Calculations on silver(I) sulfide in Cmcm with r²SCAN+D4 yield a cell volume of 254.3 Å³, a number of atoms in the cell of 12 and a volume per atom of 21.19 Å³.
Calculations on NbCoPtAl in F-43m with MACE-MPA-0 (machine-learned potential) yield a cell volume of 234.7 Å³, a number of formula units Z of 4 and a volume per atom of 14.67 Å³.